DFT results

| Compound | Symmetry | Method | Result |
|---|---|---|---|
| Pb2HfNbO6 | R3m | DFT-r2SCAN | unit cell volume (hexagonal axes, Z = 3) 416.8 Å³ |
| In3Se2 | R-3m | r2SCAN+rVV10 | cell volume V (hexagonal axes) 395.2 Å³; number of formula units Z 3 |
| rock-salt InN | Fm-3m | DFT (LDA) | cell volume (Z = 4) 99.19 Å³ |
| Y2C | P-3m1 | DFT-r2SCAN | cell volume V (3 atoms) 70.01 Å³ |
| CuAsO4 | I-4 | DFT-PBEsol | volume of the conventional unit cell 154.5 Å³; number of atoms in the cell 12 |
| Co3Ni2Rh | Fddd | DFT-r2SCAN | volume of the unit cell 544.8 Å³; number of atoms in the cell 48 |
| NiGa2Cl8 | C2/c | r2SCAN+U+rVV10 | unit-cell volume (Z = 4) 1078 Å³ |
| SnSiO4 | Cmmm | DFT-r2SCAN | cell volume V 118.6 Å³; number of formula units Z 2; volume per atom 9.882 Å³ |
| WCo5 | P-62m | DFT-PBEsol | unit cell volume 65.47 Å³; number of atoms in the cell 6 |
| GeSiO4 | Fmmm | DFT-PBEsol | unit cell volume 952.3 Å³; number of atoms in the cell 48 |
| SnGe3Si2N8 | Pm | DFT-PBE | unit cell volume 176.3 Å³; number of formula units Z 1 |
| TiPtCuAu | I-4m2 | DFT-r2SCAN | cell volume V 118.2 Å³; number of formula units Z 2 |
| Ti6TaAl5 | Cmmm | DFT-HSE06 | conventional cell volume 387.9 Å³; number of formula units Z 2; volume per atom 16.16 Å³ |
| Mn2GaB6 | R-3m | PET-OMat-S (machine-learned potential) | volume of the conventional unit cell (hexagonal axes, 27 atoms) 227.1 Å³ |
| Nb2Co2GaBi | I-42d | DFT-r2SCAN | unit cell volume 406.5 Å³; number of atoms in the cell 24 |
| cristobalite-type phosphorus oxynitride | I212121 | DFT-HSE06 | unit cell volume (Z = 4) 152.0 Å³; volume per atom 12.67 Å³ |
| Pt3V2S8 | Pbam | DFT-r2SCAN | cell volume 500.5 Å³; number of formula units Z 2 |
| Ru2Ir5 | R-3m | DFT-r2SCAN | unit-cell volume (hexagonal axes) 294.6 Å³; number of atoms in the cell 21 |
| Ga4PAsSb2 | Pmm2 | DFT-HSE06 | unit cell volume 200.9 Å³; number of formula units Z 1 |
| thallium tetrafluoroaluminate (TlAlF4) | C2/c | DFT (LDA) | cell volume V (Z = 4) 305.3 Å³ |
| ZrGaSi2 | Cmcm | DFT-r2SCAN | conventional cell volume (Z = 4) 273.9 Å³; volume per atom 17.12 Å³ |
| In5GaAs3Sb3 | P3m1 | DFT-r2SCAN | cell volume V 370.4 Å³; number of formula units Z 1 |
| Sc3Co13B2 | P6/mmm | DFT-PBE | unit cell volume 217.6 Å³; number of atoms in the cell 18 |
| NbPd6Sn | P4/mmm | MACE-MPA-0 (machine-learned potential) | volume of the unit cell (8 atoms) 129.3 Å³ |
| Ba4Mg3Cd | Im-3m | DFT-r2SCAN | cell volume V 654.4 Å³; number of formula units Z 2 |
| Cs2TlRuF6 | Fm-3m | DFT-r2SCAN | volume of the conventional unit cell (Z = 4) 799.2 Å³ |
| Cu2NiGeO5 | C2/m | DFT-r2SCAN | volume of the conventional unit cell (36 atoms) 420.9 Å³ |
| La2NiO3(O2) | Cc | r2SCAN+U | cell volume (Z = 4) 412.5 Å³ |
| Fe2Co2Al3Si | P4mm | DFT-PBEsol | cell volume V (Z = 2) 176.8 Å³ |
| Al2NAs | P3m1 | DFT-PBE | volume of the unit cell (4 atoms) 65.30 Å³ |
| SbS24Cl3 | R3m | r2SCAN+rVV10 | unit cell volume (hexagonal axes, Z = 3) 2200 Å³ |
| B19 NbPt | - | r2SCAN+SOC | unit cell volume 64.78 Å³; number of formula units Z 2 |